{"formula": "Au5Si2", "sg": "Cmcm", "xc": "r²SCAN", "intermediate-to-maximum principal plasma frequency ratio": 0.99, "total solar absorptance of a smooth, flat surface [%]": 28, "visible light transmission (VLT) at 200 nm film thickness [%]": 0.00, "−ε1/ε2 at 555 nm": 0.81, "555 nm reflectivity [%]": 65, "polarised reflectance contrast ΔR at 555 nm [points]": 9}
{"formula": "Ti10O13N3", "sg": "Cm", "xc": "r²SCAN", "intermediate-to-maximum principal plasma frequency ratio": 0.41, "total solar absorptance of a smooth, flat surface [%]": 64, "visible light transmission (VLT) at 200 nm film thickness [%]": 3, "555 nm reflectivity [%]": 17, "polarised reflectance contrast ΔR at 555 nm [points]": 29}
{"formula": "In4Se", "sg": "I4/m", "xc": "r2SCAN+rVV10", "intermediate-to-maximum principal plasma frequency ratio": 0.83, "total solar absorptance of a smooth, flat surface [%]": 28, "visible light transmission (VLT) at 200 nm film thickness [%]": 0.00, "−ε1/ε2 at 555 nm": 0.58, "555 nm reflectivity [%]": 70, "polarised reflectance contrast ΔR at 555 nm [points]": 5}